* B4PAs2Sb (Cm): PBEsol unit cell volume (Z = 2) 223.7 Å³
* Heusler SnTiCo2: r2SCAN unit-cell volume (16 atoms) 222.1 Å³
* fresnoite-type VBa2Si2O8: r2SCAN+U volume of the unit cell (26 atoms) 378.3 Å³
* ScY3O6 (R-3): PET-OMAD-S (machine-learned potential) unit cell volume (hexagonal axes) 830.9 Å³, number of atoms in the cell 60
* Ga3Cd (Cmmm): SevenNet-0 (machine-learned potential) unit cell volume 162.7 Å³, number of formula units Z 2, volume per atom 20.34 Å³
* IrLaAs (I41md): MACE-MPA-0 (machine-learned potential) unit-cell volume (Z = 4) 268.0 Å³
* LuAP (R3c): PBE unit cell volume (hexagonal axes, Z = 6) 309.4 Å³
* Al4Ge3 (Amm2): r2SCAN unit cell volume 2988 Å³, number of atoms in the cell 154